DFT results

| compound | symmetry | functional | upper edge divided by lower edge of the lowest-frequency gap in the phonon spectrum computed with a machine-learning force field (1 without a gap) | zero-point vibrational energy (ZPVE) from a machine-learning interatomic potential [meV/atom] | MLIP vibrational entropy S_vib at 298 K [J/(mol K)] |
|---|---|---|---|---|---|
| SrSb2Se4 | #166 | a learned potential, harmonic, on a structure that the potential relaxed and DFT didn't | 1 | 20.9 | 301.0 |